DFT results

At the r²SCAN+rVV10 level, C16H12CdN10O6 (#2) shows a conduction-band density-of-states effective mass of 6.7 m_0, an electron effective density of states (Nc) at 300 K of 4.4e+20 per cm³, an energy of the next conduction band above the lowest one of 0.04 eV, an effective hole mass of 11 m_0, a valence-band density-of-states effective mass of 8.1 m_0 and an effective density of states for holes at T = 300 K of 5.8e+20 per cm³.
At the GLLB-SC level, MgCdHgSe3 (P-4m2) shows a computed band gap Eg of 1.37 eV.
At the r²SCAN+rVV10 with HSE06 band edges level, MoS2(0001) (P63/mmc) deposited on BiOF(001) (P4/nmm) shows a valence band offset of the film with respect to the substrate of 1.78 eV.
According to PBEsol on HSE06 bands + SOC, mobile holes (h⁺) in ZB gallium monoarsenide has a drift mobility μd at T = 300 K of 470 cm² V⁻¹ s⁻¹, a weighted carrier mobility at 300 K of 230 cm² V⁻¹ s⁻¹, a diffusion coefficient D at 300 K of 12 cm²/s, a transport relaxation time τ at 300 K of 110 fs, an acoustic-mode share of the electrical resistance to the nearest 5 per cent of 25 and a conductivity effective mass at 300 K of 0.39 m_0.
According to HSE06, a Ga atom occupying an In lattice site (11-fold site) in Ni4Ag3In3 (#164) (1 in every 9 substituted) has a DOS within ~0.4 eV of EF of 0.378 states/eV per atom.
According to r²SCAN+rVV10, Ti8N5 (P-4m2) has an elongation of the equilibrium morphology of 1.02, an equilibrium morphology flatness of 1, a percentage of total facet area from the dominant form in the equilibrium morphology of 62 %, a Wulff-shape surface energy Σγ_hkl A_hkl/ΣA_hkl of 2.121 J m⁻² and a formation energy E_f of 5 nm NPs of -1.420 eV atom⁻¹.
At the HSE06 level, Ho5Pt2Te2 (#64) shows a mean atomic volume of 25.8 A^3/atom.
At the r²SCAN+rVV10 level, amorphous In91Hf9 oxide (remark: a learned potential made the glass) shows an average Born dynamical charge of hafnium of 5.00 e, an average Born dynamical charge of indium of 3.29 e and an average Born dynamical charge of oxygen of -2.23 e.
At the r²SCAN level, SrGaGeH (#156) shows an average Bader charge of Sr of 1.43 e, an average Bader charge of Ga of 0.24 e, an average Bader charge of Ge of -1.06 e and an average Bader charge of H of -0.61 e.
According to r²SCAN, LiLa2VO6 (#2) has a frequency of the highest phonon mode of 947 cm-1, a highest zone-center longitudinal optical phonon frequency of 947 cm-1, an average phonon frequency of 352 cm-1, a TD derived from the average phonon frequency of 676 K, a largest gap in the phonon spectrum of 194 cm-1 and a zero-point energy correction of 65.5 meV/atom.
At the r²SCAN level, La2Rh8As (#38) shows a ħω_p of 3.11 eV, a vF,rms of 2.58 ×10⁵ m/s, a ρ0λ product of 14.4 ×10⁻¹⁶ Ω m², an ωp,min of 2.86 eV, a highest plasma frequency ωp in any direction of 3.42 eV and a ρλ along the most favorable axis of 12.8 ×10⁻¹⁶ Ω m².
At the r²SCAN+rVV10 level, MgHBr (#166) shows a net magnetic moment μ of 0.00 μ_B/atom.